First-principles data

| compound | space group | method | electronic specific-heat coefficient γ [mJ/(mol K²)] |
|---|---|---|---|
| MoAuSe4 | P2/m | PBEsol+DMFT | 9.084 |
| monoclinic YFeI | #12 | PBEsol+DMFT | 13.680 |